First-principles data

[DFT-HSE06] TiRh3 (Pm-3m): TD = 524 K; vs measured: Debye temperature = 526 K (calorimetric)
[r²SCAN+rVV10] tetragonal MoO2(100) grown on Ge(100): shortest nearest-neighbour distance across the interface = 1.86 Å, interface dipole potential step ΔV = 1.54 eV
[DFT-r2SCAN] BaSc2Ni9 (R-3m): μ_0M_s = 0.14 T, spin polarization at the Fermi level = -40 %
[r²SCAN+rVV10] C15H12ClFN2O5 (P-1): electron effective mass me* (11° off the b-axis) = 12 mₑ, me* at 17° from the (100) plane normal = 33 mₑ
[r²SCAN+rVV10] NpSnBr5 (P21/m): nearest-neighbour Np–Br distance = 2.84 Å, nearest-neighbour Sn–Br distance = 2.84 Å
[r²SCAN with HSE06 band edges] Li4GeO4 (Cmcm), C on the O site (C_O), site 8g at 0.2 0.54 0.25 (remark: further charges may be stable): zero-phonon line (ZPL) for electron capture at q = +2 = 3.73 eV, Franck-Condon shift dFC for capture of an electron by a center of charge +2 = 1.31 eV, average vibrational quantum for electron capture by a centre of charge +2 = 95 meV, lower bound on the electron–phonon coupling strength (Huang–Rhys S) for electron capture at defect charge +2 = 13.8, classical electron capture barrier ΔEb (initial charge +2) = 1.11 eV, luminescence band maximum for radiative capture of an electron by the defect with charge +2 = 2.41 eV
[DFT-HSE06] Y6PuO12 (R-3): theoretical smallest direct gap = 2.78 eV
[DFT-r2SCAN] Ca3Pd4Sn2P2 (P-3m1): total DOS at the Fermi energy calculated with SOC = 0.23 per eV per atom